Formula, Symmetry, Case, Functional, Remark, Result
CsGe2Cl5, I4/mcm, -, r2SCAN+rVV10, -, mean Bader basin volume (Cs) 35.8 Å³; mean Bader basin volume (Ge) 18.7 Å³; mean Bader basin volume (Cl) 30.8 Å³
trigonal Ni7Cu2, P-31m, pressure: 8 GPa, DFT-r2SCAN, -, volume 10.3 Å³/atom
Rh2B, Pnma, "(001) surface, ending in Rh over RhB", DFT-r2SCAN, -, surface energy 2.14 J/m2
rhombohedral LaNi4As2, R-3m, -, DFT-r2SCAN, -, interband ε2 (3 eV) 8.9; interband ε2 (5 eV) 8.9
rhombohedral BeS (beryllium sulfide), R3m, -, DFT-r2SCAN, signs depend on the cell's orientation, Pockels coefficient (r22) 0.17 pm/V; Pockels coefficient (r51) -0.15 pm/V
tetragonal CrMn2GeN, P-4m2, -, DFT-r2SCAN, -, mean Bader charge (Cr) 0.92 e; mean Bader charge (Mn) 0.87 e; mean Bader charge (Ge) -0.97 e; mean Bader charge (N) -1.69 e
Cu2PdSn, Pmmn, 119Sn Mössbauer spectrum, DFT-r2SCAN, -, isomer shift against CaSnO3 or SnO2 (Sn) 1.54 mm/s; quadrupole splitting (Sn) -0.32 mm/s; field gradient Vzz (Sn) 3.72 ×10²¹ V/m²; field gradient's asymmetry (Sn) 0.57
tetragonal LaTe2 (lanthanum ditelluride), P4/nmm, -, r2SCAN+rVV10, -, mean Bader charge (La) 1.71 e; mean Bader charge (Te) -0.85 e
orthorhombic CdH2SBr2, Cmc21, -, r2SCAN+rVV10, -, volume 21.4 Å³/atom
orthorhombic Ba2ZnP2, Ibam, -, r2SCAN+rVV10, -, mean Bader basin volume (Ba) 28.7 Å³; mean Bader basin volume (Zn) 13.5 Å³; mean Bader basin volume (P) 35.1 Å³
orthorhombic La2CeNiPt2Sn3, Amm2, -, DFT-r2SCAN, -, quadrupole coupling size (Ni) 10.3 MHz; highest NQR line (Ni) 5.18 MHz
orthorhombic Hf3AlN2, Immm, -, DFT-PBEsol, -, lowest optical phonon at the zone centre (negative if imaginary) -88.03 cm⁻¹
triclinic Sr6V9O2S22, P-1, -, DFT-r2SCAN, -, gap slope with pressure 10.1 meV/GPa; calculated gap slope with log volume -0.51 eV; calculated least direct gap slope with log volume -0.57 eV; log moment slope with log volume 0.38; hydrostatic bulk modulus 50.6 GPa
triclinic DyMoO4Br, P-1, -, DFT-r2SCAN, -, hole mass (along a) 0.38 m_e
rhombohedral ordered MoS0.5SeTe0.5, R3m, -, MACE-MPA-0+D3(BJ) (machine-learned potential), -, lowest optical phonon at the zone centre (negative if imaginary) 21.25 cm⁻¹
rhombohedral Bi6SnSe10, R-3m, -, r2SCAN+rVV10, -, shear modulus 21.4 GPa; Young's modulus 53.3 GPa; Poisson ratio 0.25; density 7.34 g/cm³; hydrostatic bulk modulus 32.5 GPa; universal anisotropy index 1.5